Calculated properties

ZnScGaO4 (Imma) by DFT (r2SCAN) → E_f -2.56 eV/atom
MoSeS (P-3m1), N on S's site, in the growth that favours it most by r2SCAN+rVV10 with HSE06 band edges → formation energy with the Fermi level at midgap 1.30 eV
Ba2MnV2O8(OH) (P21/m), (10-1) surface, ending in BaO2 over 2 V by r2SCAN+U → E_SS − E_V (filled surface states) 0.12 eV, scalar surface stress ½ Tr f (positive if tensile) 0.1 N/m
ZrPd6Au2 (P4_2/mnm) by DFT (r2SCAN) → avg. Im ε_inter for λ from 800 to 2500 nm 30